compound; symmetry; system; theory; theoretical energy band gap [eV]
Ir2ZnSn2; Pcca; spin polarisation off; r²SCAN; 0.0
Zn2Al; C2/m; -; rVV10; 0.0
wulfenite (PbMoO4); I41/a; using the r²SCAN-relaxed structure; r²SCANh; 3.7
PdAu2; C2/m; -; r²SCAN; 0.0
Ag2SnSeS2; Cmc21; -; r²SCAN; 0.5
IrAg2Cu2Al5; Cm; -; HSE06; 0.0
CaGa3Al; I4mm; P = 2 GPa; PBEsol+D3(BJ); 0.0
Ca2Ir3O9; Im-3; -; r²SCAN; 0.0